compound  space group  theory  magnetic moment [μB/formula unit]
HgTa4Te2  I4/mmm  r²SCAN  0.00
silicon ditelluride  I4_1/a  r2SCAN+rVV10  0.00
(NS2)(AsF6)  C2/m  r2SCAN+D4  0.00
Si3As2I3  P312  HSE06+D3  0.00